DFT results

r²SCAN+rVV10 shifted to the HSE06 gap predicts that Ge2SiAs3 (C2/m) has a calculated onset above band gap of 0.51 eV, an onset of direct absorption at 10 per μm of 2.18 eV, a direct absorption at 589 nm of 9.3 per μm and an efficiency of an ideal solar cell 0.5 μm thick by direct absorption of 23.6 %.